DFT results

DFT (r2SCAN) gives wolframite-type MgMoO4 [P2/c] (remark: elastically unstable) a C46 of -39.8 GPa.
DFT (r2SCAN) predicts that Sc₂PdAuGa₄ intermetallic [Amm2] has a C11 of 161 GPa, a C12 of 97.5 GPa, a C13 of 71.0 GPa, a C22 of 200 GPa, a C23 of 69.3 GPa and a C33 of 212 GPa.
r²SCAN+rVV10 gives Ti2TaTe6 [C2/m] a C46 of 11.0 GPa.
r²SCAN+U gives FeSr₄SbO₈ [Cmmm] a C11 of 213 GPa, a C12 of 84.8 GPa, a C13 of 68.1 GPa, a C22 of 240 GPa, a C23 of 89.1 GPa and a C33 of 185 GPa.
r²SCAN+rVV10 predicts that C₂₆H₃₆N₂O₄ [P-1] has a C45 of -3.3 GPa, a C46 of 4.4 GPa and a C56 of -6.4 GPa.
DFT (r2SCAN) gives lutetium tantalum oxide (LuTa₇O₁₉) [P-6c2] a C11 of 293 GPa, a C12 of 236 GPa, a C13 of 97.6 GPa, a C33 of 375 GPa and a C44 of 74.9 GPa.
DFT (r2SCAN) gives GeSi15 [P1] a C45 of 4.1 GPa, a C46 of 5.2 GPa and a C56 of -5.0 GPa.
DFT (r2SCAN) gives zinc beryllium sulfide (ZnBeS₂) [Cm] a C46 of 12.1 GPa.